First-principles data

Formula & Symmetry & Method & Result \\
\hline
BiRhS & P2₁3 & HSE06 & unit cell volume (12 atoms) 231.5 Å³ \\
Cd2Mg2S3Te & P3m1 & PBE+D3(BJ) & unit cell volume 206.5 Å³; number of formula units Z 1 \\
AsGaIn₃PSb₂ & Cm & r2SCAN & unit cell volume 470.9 Å³; number of formula units Z 2 \\
GeSe₄Zn₂ & I4̄ & r2SCAN+rVV10 & unit cell volume 327.6 Å³; number of atoms in the cell 14 \\
C₁₅H₁₈N₄O₂ & P1̄ & r2SCAN+rVV10 & unit cell volume (Z = 2) 680.2 Å³; volume per atom 8.720 Å³ \\
In2AlGaP4 & Pm & PET-OMAD-S (machine-learned potential) & unit cell volume 181.4 Å³; number of formula units Z 1 \\
O₃PbTa & Pm3̄m & LDA & unit cell volume (5 atoms) 64.78 Å³ \\
Zr5O & P-3 & r2SCAN & unit cell volume 357.8 Å³; number of formula units Z 3; volume per atom 19.88 Å³ \\
Hf₄O₂SnZn & P6̄m2 & SevenNet-l3i5 (machine-learned potential) & unit cell volume (8 atoms) 132.8 Å³; volume per atom 16.61 Å³ \\
Ir₂LiSi₂Sn & P6₃/mmc & r2SCAN & unit cell volume 178.8 Å³; number of atoms in the cell 12 \\
O₆P₂V & C2/c & r2SCAN+U & unit cell volume (Z = 8) 884.9 Å³ \\
Hf₂O₅Rb₂ & P4/mmm & MACE-MPA-0 (machine-learned potential) & unit cell volume (9 atoms) 151.8 Å³ \\
Ru₂Ta & Fd3̄m & PBE & unit cell volume (24 atoms) 373.2 Å³; volume per atom 15.55 Å³ \\
La₂MgTiO₆ (lanthanum magnesium titanate) & P2₁/c & r2SCAN & unit cell volume 244.4 Å³; number of formula units Z 2; volume per atom 12.22 Å³ \\
As₅Ga₄In₄Sb₃ & P3m1 & PBE & unit cell volume 465.4 Å³; number of formula units Z 1 \\
delta-titanium dihydride & - & r2SCAN+rVV10 & unit cell volume (12 atoms) 84.96 Å³; volume per atom 7.080 Å³ \\
ordered Ga₀.₇₅Al₀.₂₅As₀.₇₅Sb₀.₂₅ & Cm & PET-OMat-S+D3(BJ) (machine-learned potential) & unit cell volume (16 atoms) 389.0 Å³ \\
AgCd₅ & I4/mcm & r2SCAN & unit cell volume 527.9 Å³; number of atoms in the cell 24 \\
ordered Zn₀.₅Cd₀.₅Te & P4̄m2 & PET-MAD-S 1.6 (machine-learned potential) & unit cell volume 126.8 Å³; number of atoms in the cell 4; volume per atom 31.70 Å³ \\
F₈IO₂Sb & P2₁/c & PET-MAD-S 1.6+D3(BJ) (machine-learned potential) & unit cell volume 641.2 Å³; number of atoms in the cell 48; volume per atom 13.36 Å³ \\
Al₃Cu₂HfNiSc₂ & Amm2 & r2SCAN & unit cell volume (Z = 2) 289.5 Å³ \\
ordered ZrSn₀.₅Ge₀.₅SiN₄ & Pm & PBEsol & unit cell volume 192.2 Å³; number of atoms in the cell 14; volume per atom 13.73 Å³ \\
Bi₃LuNb₁₂O₃₆ & Cm & r2SCANh & unit cell volume 1314 Å³; number of atoms in the cell 104; volume per atom 12.63 Å³ \\
O₈Sr₃Ta₂ & C2/c & r2SCAN & unit cell volume 795.6 Å³; number of formula units Z 4 \\
NiAs-type VTe & P63/mmc & r2SCAN+rVV10 & unit cell volume 90.16 Å³; number of atoms in the cell 4 \\
Ba2Zr2Al7Pb & P-3m1 & r2SCAN & unit cell volume 323.8 Å³; number of formula units Z 1 \\
Ce₂NOP & P3m1 & r2SCAN & unit cell volume 89.35 Å³; number of atoms in the cell 5; volume per atom 17.87 Å³ \\
GaGeW₄ & P4/mmm & PBEsol & unit cell volume 91.12 Å³; number of formula units Z 1 \\
Cd₂P₄PbSn & I4̄ & LAK & unit cell volume (Z = 2) 441.3 Å³ \\
C₃Ge₅ & R3m & PBEsol & unit cell volume (hexagonal axes) 356.7 Å³; number of atoms in the cell 24 \\
ordered SrZr₀.₅Ti₀.₅O₃ & Fm3̄m & CHGNet 0.3.0 (machine-learned potential) & unit cell volume (40 atoms) 539.6 Å³ \\
Ag5Ge & Amm2 & PBEsol & unit cell volume 200.4 Å³; number of atoms in the cell 12 \\